* VIr [C2/m, No. 12]: HSE06 volume of the conventional unit cell 53.76 Å³, number of formula units Z 2
* SrBeAsH [P3m1]: HSE06 volume of the conventional unit cell (Z = 1) 64.99 Å³, volume per atom 16.25 Å³
* Y3AuAl3 [C2/m]: r2SCAN volume of the conventional unit cell 656.9 Å³, number of atoms in the cell 28
* CuTaSe2 [P63mc]: r2SCAN volume of the conventional unit cell 149.3 Å³, number of atoms in the cell 8
* CaCd3F8 [Pm-3m, No. 221]: LDA volume of the conventional unit cell 149.3 Å³, number of formula units Z 1
* TaMo5 [C2/m, No. 12]: r2SCAN volume of the conventional unit cell 191.8 Å³, number of atoms in the cell 12, volume per atom 15.98 Å³
* CaRhCu4 [F-43m, No. 216]: WC volume of the conventional unit cell (Z = 4) 336.1 Å³
* Ba4SnSb [I4mm, No. 107]: r2SCAN volume of the conventional unit cell 535.4 Å³, number of formula units Z 2
* Sr8RuPtO12 [R-3, No. 148]: r2SCAN volume of the conventional unit cell (hexagonal axes) 984.1 Å³, number of formula units Z 3
* In2Al3Sb5 [Imm2]: PET-MAD-S 1.6 (machine-learned potential) volume of the conventional unit cell (20 atoms) 631.2 Å³
* MnCu4In [P63mc, No. 186]: PBEsol volume of the conventional unit cell 160.6 Å³, number of atoms in the cell 12
* NaBO2 [R-3c, No. 167]: r²SCAN+D4 volume of the conventional unit cell (hexagonal axes) 763.9 Å³, number of formula units Z 18
* Mg3Al3Sb3SO2 [Cm, No. 8]: PBEsol volume of the conventional unit cell 528.1 Å³, number of atoms in the cell 24, volume per atom 22.00 Å³
* FeNi2S4 [C2/m]: r2SCAN (remark: doubtful) volume of the conventional unit cell (14 atoms) 216.0 Å³
* BaSc2O4 [C2/c, No. 15]: r2SCAN volume of the conventional unit cell (Z = 12) 1174 Å³
* Al2B4SbPAs4 [Cm, No. 8]: PBEsol volume of the conventional unit cell 399.8 Å³, number of atoms in the cell 24, volume per atom 16.66 Å³